Computed values

* Cu1 Pt2 Rh1 [P4/mmm, #123]: r2SCAN Curie point 523 K, molecular-field ordering temperature 706 K, T_CW 623 K, spin-wave bandwidth 909 meV